Simulation summary

When Sn (100) in contact with TaSi₂ (101̄1) (C40 type) is calculated with r2SCAN+rVV10, the work of separation is 1.73 J m-2, the work of adhesion W_ad (at most 2γ_metal) is 1.19 J m-2, the equilibrium contact angle is 0 ° and the interface spacing is 1.77 Å.
We ran r2SCAN+rVV10 on Fm3̄m CoSi₂ (111)/Im3̄m W (100), fit 3 and found that its work of separation is 5.14 J m-2, its minimum distance across the interface d_min is 2.48 Å and its contact potential V_c is 0.784 eV.
We ran r2SCAN+rVV10 on Imm2 Cu₂SnTe₃ (010)/P6̄m2 WC (101̄0) and found that its work of separation is 1.33 J m-2, its minimum distance across the interface d_min is 2.03 Å and its contact potential V_c is -1.05 eV.
When Pnma TiSi (001)/R3̄m Sb (0001) is calculated with r2SCAN+rVV10, the work of separation is 1.04 J m-2, the minimum distance across the interface d_min is 2.70 Å and the contact potential V_c is -0.289 eV.
We ran r2SCAN+rVV10 on F-43m ZnS(110) on C2/c SnNb2O6(100) and found that its work of separation is 0.376 J m-2, its minimum distance across the interface d_min is 1.98 Å and its interface dipole is 1.47 eV.
When P6₃/mmc Mo₂GaC (0001)/P4₂/n Hf₃Ge (110) is calculated with r2SCAN+rVV10, the work of separation is 5.08 J m-2, the minimum distance across the interface d_min is 2.71 Å and the contact potential V_c is 0.78 eV.
We ran r2SCAN+rVV10 on I4/mcm Ta2Ni(110) on P63/mmc Na3P(0001), fit 2 (remark: this method failed a lab check: work of separation) and found that its work of separation is 2.08 J m-2.
When Pnma GdAlO₃ (001)/Pm3̄m BaSnO₃ (110), fit 2 is calculated with r2SCAN+rVV10, the work of separation is 2.01 J m-2, the minimum distance across the interface d_min is 1.84 Å and the interface dipole is 0.740 eV.
We ran r2SCAN+rVV10 on Imma SiB₃ (010)/Imma Zn₂SnO₄ (100) [spinel (110)] and found that its work of separation is 3.41 J m-2, its minimum distance across the interface d_min is 1.50 Å and its interface dipole is 1.01 eV.
We ran r2SCAN+rVV10 on Re(0001) on Pd2Si(0001) (Fe2P structure) and found that its work of separation is 3.46 J m-2, its work of adhesion W_ad (at most 2γ_metal) is 3.46 J m-2, its equilibrium contact angle is 86 ° and its interface spacing is 1.99 Å.
We ran r2SCAN+rVV10 on I-42d CuPN2(101) on R-3m Ba2PCl(10-14) and found that its work of separation is 2.00 J m-2, its minimum distance across the interface d_min is 2.16 Å and its interface dipole is 2.65 eV.
When Pnma PdGe(011) on Immm Sr2PdO3(001) is calculated with r2SCAN+rVV10 (remark: this method failed a lab check: work of separation), the work of separation is 1.11 J m-2.
When P6/mmm TaB₂ (101̄1)/I4/mmm In (101) is calculated with r2SCAN+rVV10, the work of separation is 1.66 J m-2, the minimum distance across the interface d_min is 2.45 Å and the contact potential V_c is 0.481 eV.
When Immm CsO (011)/P2₁3 RuSi (110) is calculated with r2SCAN+rVV10, the work of separation is 0.60 J m-2, the minimum distance across the interface d_min is 3.61 Å and the interface dipole is -3.52 eV.
We ran r2SCAN+rVV10 on I4/mcm KInTe₂ (110)/Fd3̄m Si (100) and found that its work of separation is 0.519 J m-2, its minimum distance across the interface d_min is 2.62 Å and its interface dipole is -2.42 eV.
We ran r2SCAN+rVV10 on Pmmn Ag₃Sn (021)/P6̄m2 WN (0001) and found that its work of separation is 3.59 J m-2, its minimum distance across the interface d_min is 2.87 Å and its contact potential V_c is -0.828 eV.